Calculated properties

cubic SnCs2GeI6 in Fm-3m, cubic was studied in r2SCAN+rVV10, where its formation energy per atom equals -1.0 eV/atom.
Within HSE, ilmenite-type VCuO3 in R-3, rhombohedral is found to have a formation energy per atom of -1.8 eV/atom.
Within r²SCAN, cubic InCuPdRh in F-43m, cubic is found to have a formation energy per atom of -0.4 eV/atom.
hexagonal Co6LiP4 in P-6m2, hexagonal was studied in r²SCAN, where its formation energy per atom equals -0.6 eV/atom.
orthorhombic ZnP in Pbca, orthorhombic was studied in r²SCAN, where its formation energy per atom equals -0.3 eV/atom.
Within r²SCAN, trigonal Ti2MnAg2S6 in P-31m, trigonal is found to have a formation energy per atom of -1.0 eV/atom.
Within DFT-LDA, trigonal YBa2S3 in P-3m1, trigonal is found to have a formation energy per atom of -2.2 eV/atom.
Within r2SCAN+U, orthorhombic V2O3F in Amm2, orthorhombic is found to have a formation energy per atom of -2.7 eV/atom.
Within SOGGA, Nb5Cr4 in I4/mmm (remark: doubtful: it includes the strain energy of another functional's geometry) is found to have a formation energy per atom of 0.1 eV/atom.
Within MS-B86bl, Fe5Mn3 in I4/mmm (remark: doubtful: it includes the strain energy of another functional's geometry) is found to have a formation energy per atom of 0.1 eV/atom.
Within GGA-PBEsol, monoclinic Al5GaP5As in Cm, monoclinic is found to have a formation energy per atom of -0.5 eV/atom.
Within r²SCAN, rhombohedral AlV8Hf3 in R3m, rhombohedral is found to have a formation energy per atom of 0.0 eV/atom.
Within HSE, LuHfN2 in R-3m (remark: doubtful: it includes the strain energy of another functional's geometry) is found to have a formation energy per atom of -1.9 eV/atom.
monoclinic ZnCu2SiSSe3 in Cm, monoclinic was studied in WC, where its formation energy per atom equals -0.4 eV/atom.
Within DFT-LDA, rhombohedral GaIn4P2Sb3 in R3m, rhombohedral is found to have a formation energy per atom of -0.1 eV/atom.
Within r²SCAN, hexagonal RuK2O3 in P63/m, hexagonal is found to have a formation energy per atom of -1.4 eV/atom.
Within r²SCAN, tetragonal ordered LaIn0.5Ga0.5 in P4/mmm, tetragonal is found to have a formation energy per atom of -0.6 eV/atom.
tetragonal Mg3CaGe4As8 in P-4, tetragonal was studied in r2SCAN+rVV10, where its formation energy per atom equals -0.4 eV/atom.
Within HSE06+D3(BJ), monoclinic ZrCu2S3 in P21/m, monoclinic (remark: doubtful: it includes the strain energy of another functional's geometry) is found to have a formation energy per atom of -1.0 eV/atom.
Within r²SCAN, monoclinic TiCu3CsS4 in P21/m, monoclinic is found to have a formation energy per atom of -1.0 eV/atom.
Within r²SCAN, tetragonal LaBaRb2F8 in I-4m2, tetragonal is found to have a formation energy per atom of -3.5 eV/atom.
Th3P4-type La3S4 was studied in r²SCAN, where its formation energy per atom equals -2.5 eV/atom. Experimentally, it has a formation enthalpy of -401 kcal/mol (298 K).
Within HSE, tetragonal CdBeGe2As4 in I-4, tetragonal is found to have a formation energy per atom of -0.2 eV/atom.
monoclinic AlGaIn2Sb4 in Pm, monoclinic was studied in PET-MAD-S 1.6 (machine-learned potential), where its formation energy per atom equals -0.2 eV/atom.